First-principles data

AlRu2B2 [P4/mbm, no. 127] was studied in vdW-DF3-opt2, where its volume of the unit cell equals 102.8 Å³ and its number of atoms in the cell equals 10.